[optB86b-vdW] CsCu4P3 (cesium copper phosphide) in R-3m: unit cell volume (hexagonal axes, Z = 3) = 445.2 Å³, volume per atom = 18.55 Å³
[DFT (PBEsol)] KCuS (potassium copper sulfide) in P-6m2: volume of the conventional unit cell = 63.25 Å³, number of formula units Z = 1
[DFT (r2SCAN)] Sc6NiTe2 (scandium nickel telluride) in P-62m: unit cell volume (Z = 1) = 194.9 Å³
[DFT (PBEsol)] Hf-Ti-Mn-Pd compound Hf6TiMnPd4 in I4mm (remark: not the ground state): volume of the unit cell = 426.0 Å³, number of formula units Z = 2, volume per atom = 17.75 Å³
[rev-vdW-DF2] Pt2SSeTe2 in Pm: volume of the conventional unit cell = 131.3 Å³, number of formula units Z = 1
[hybrid DFT (HSE06)] Hf3RuCN3 in Pm-3m: volume of the conventional unit cell (8 atoms) = 91.21 Å³
[AM05] Ca-Pt-Al compound CaPtAl in P4/nmm: volume of the conventional unit cell = 123.1 Å³, number of formula units Z = 2
[optB88-vdW] PtS2Cl6 in P-1: volume of the conventional unit cell (9 atoms) = 224.4 Å³
[DFT (r2SCAN)] Cs5RbAu2Br4 (cesium rubidium gold bromide) in C2: unit cell volume = 1141 Å³, number of formula units Z = 2
[DFT (r2SCAN)] BaIrPtO6 in P312: unit cell volume (Z = 1) = 138.7 Å³
[SevenNet-l3i5 (machine-learned potential)] Sc-Ni-Pb compound ScNi2Pb in Fm-3m: unit cell volume (16 atoms) = 252.1 Å³
[DFT (PBE)] Cs2IBr in P4/mmm: volume of the unit cell = 186.4 Å³, number of atoms in the cell = 4